lautite (CuAsS) (Pnma); derived from the RPA on formation and cohesion (on r²SCAN's orbitals); −ΔHf per unit mass (RPA) 0.406 kJ/g